Within r²SCAN, InScTeO6 in P-31c is found to have a quadrupole coupling size (In) of 18.5 MHz, a highest NQR line (In) of 3.09 MHz, a field gradient Vzz (Te) of 2.02 ×10²¹ V/m², a field gradient's asymmetry (Te) of 0.00, a field gradient Vzz (O) of 11.6 ×10²¹ V/m² and a field gradient's asymmetry (O) of 0.58. Within r²SCAN, Ti2Am2O5S2 in I4/mmm is found to have a bulk over shear modulus of 2.11, a longitudinal sound speed of 5.54 km/s, a transverse sound speed of 2.98 km/s, a mean sound speed of 3.33 km/s, a Debye temperature of 399 K and a minimum lattice thermal conductivity of 1.0 W/(m K). Sc3ZrO in R3m was studied in r2SCAN, with independent particles, where its film's extinction coefficient k at 365 nm equals 2.20 and its film's refractive index n at 365 nm equals 2.06. KLi3GeO4 in P-1 was studied in r²SCAN, where its elastic constant (C11) equals 113 GPa, its elastic constant (C12) equals 42.1 GPa, its elastic constant (C13) equals 43.0 GPa, its elastic constant (C22) equals 124 GPa, its elastic constant (C23) equals 37.9 GPa and its elastic constant (C33) equals 140 GPa. GaInAs2 in P3m1 (+2.4% biaxial strain in the (10-10) plane) was studied in r²SCAN, where its lattice constant c equals 21.10 Å, its density equals 5.244 g/cm³, its mean distance to the nearest neighbour equals 2.553 Å, its shortest distance from In to its first shell of neighbours equals 2.608 Å, its longest distance from In to its first shell of neighbours equals 2.694 Å and its strain normal to the (10-10) plane equals -1.435 %. Within HSE06 + SOC, electrons in BaCu4S3 in Cmcm is found to have a highest power factor over relaxation time (300 K) of 2.6 ×10¹⁰ W/(m K² s), a highest power factor over relaxation time (600 K) of 7.0 ×10¹⁰ W/(m K² s) and a highest power factor over relaxation time (900 K) of 12 ×10¹⁰ W/(m K² s). Within r²SCAN, Fe6NbGe6 in P6/mmm is found to have an energy of formation of -0.11 eV per atom. Within r2SCAN+D3(BJ)-ATM, Hg5S3SeTe in R3m is found to have a volume of 28.1 Å³ per atom. Within HSE, AuCuSc4Hf2 in Pmmm (1 + 1 superlattice) is found to have a computed band gap of 0.00 eV. Within r²SCAN, NbScSr2O6 in C2/m is found to have an electronic permittivity of 4.51, an ionic permittivity of 36.8, a refractive index of 2.12, a birefringence of 0.014, a reflectance below the gap of 0.129 and an electronic polarisability of 16.9 Å³ per formula unit. NiSeO2 in Pm was studied in r2SCAN+U, where its electrons per atom (filled shells, Ni 3d) equals 8.2, its band centre from the Fermi level (filled shells, Ni 3d) equals -4.15 eV, its electrons per atom (filled shells, Se 4p) equals 3.1, its band centre from the Fermi level (filled shells, Se 4p) equals -4.93 eV, its electrons per atom (filled shells, O 2p) equals 4.8 and its band centre from the Fermi level (filled shells, O 2p) equals -4.53 eV. Within r2SCAN+U+rVV10, V6O5F19 in P1 is found to have a hole density of states mass of 12 m_e, an effective density of valence states at 300 K of 1e+21 per cm³ and a distance to the next valence band of its spin of 1.43 eV. A substitutional La impurity at the Ba site in ReZnBa2O6 in Fm-3m (1 in 8) was studied in r2SCAN+rVV10, where its net spin moment of the cell equals 5 μB and its largest spin moment on one atom equals 0.682 μB. Within r²SCAN, MoCrYN4 in Imm2 is found to have a largest atomic moment of 2.20 μB, a magnetisation of 0.00 T, a size of the spin polarisation at Fermi level of 0.00 % and a lead of parallel spins over the best other order of -79 meV per magnetic atom. Within r²SCAN, InCd(231) surface in I4_1/a is found to have a surface energy of 0.41 J/m². Within r²SCAN, IrBi6O12 in R-3 is found to have an electron mass (in the ab plane) of 8.6 m_e and an electron mass (along c) of 3.6 m_e. Rh7Zr4Ge6 in Im-3m was studied in r²SCAN, where its states at the Fermi level equals 0.31 per eV per atom. Ga6Sr5O14 in P2_1/c was studied in r²SCAN, where its bulk modulus equals 97 GPa. AgSbO3 in C2/m was studied in PBEsol+D3(BJ) (remark: doubtful: it includes the strain energy of another functional's geometry), where its energy of formation equals -1.08 eV per atom. LiNbRhTl in F-43m was studied in GGA-PBEsol, where its elastic constant C44 equals 79.22 GPa, its Poisson's ratio (Hill average) equals 0.330, its longitudinal speed of sound in a polycrystal equals 4.606 km/s, its transverse speed of sound in a polycrystal equals 2.318 km/s and its elastic Debye temperature equals 308.8 K. Within TPSSh, CsAgTe in P4/nmm is found to have a computed band gap of 1.72 eV. Ag5FCl4 in I4/mmm (+2.4% biaxial strain in the (001) plane, other dimensions held) was studied in r²SCAN, where its energy relative to the unstrained cell equals 5.752 meV/atom and its mean in-plane stress, positive in tension equals 1.870 GPa. Within r²SCAN, Cr3Si-type AlMo3 is found to have a volume of 15.1 Å³ per atom. PdNa2P in Cmcm was studied in r²SCAN, where its resistivity times mean free path along worst axis equals 99.3 ×10⁻¹⁶ Ω m² and its spin polarisation of current equals -28 %. TiTaNb2C2 in P3m1 was studied in r2SCAN+rVV10, where its density of states within about 0.2 eV of the Fermi level equals 0.612 states/eV per atom. Within HSE, C on N's site in Si2ON2 in Cmc21 is found to have a transition level above valence band (+1/0) of 0.14 eV, a transition level below conduction band (+1/0) of 6.45 eV, a transition level above valence band (0/-1) of 2.69 eV and a transition level below conduction band (0/-1) of 3.89 eV. Within r²SCAN, Ni4CuAl in P-1 is found to have a volume of 11.0 Å³ per atom. Within rVV10, Sn3S2Se2Te2 in P3m1 is found to have a lowest optical phonon at the zone centre (negative if imaginary) of 17.81 cm⁻¹. The (011) face of ScPS4 (scandium thiophosphate) in P-1 (S-terminated, with S and Sc beneath, from the bulk band edges) was studied in r2SCAN+rVV10, where its surface ionization energy equals 6.62 eV. CaLaPd in Cmcm was studied in optB86b-vdW (remark: doubtful: it includes the strain energy of another functional's geometry), where its energy of formation equals -0.52 eV per atom. Within GGA-PBEsol, SrGe2Te3 in P-3m1 is found to have a lowest optical phonon at the zone centre (negative if imaginary) of 24.75 cm⁻¹. Within r2SCAN+rVV10 shifted to the HSE06 gap, C16H30N2O4 in C2 is found to have an onset of direct absorption at 1 per μm of 6.71 eV, a computed onset above band gap of 0.07 eV, an onset of direct absorption at 10 per μm of 7.09 eV, a direct absorption at 589 nm of 0.00 per μm and an efficiency of an ideal solar cell 0.5 μm thick by direct absorption of 0.0 %.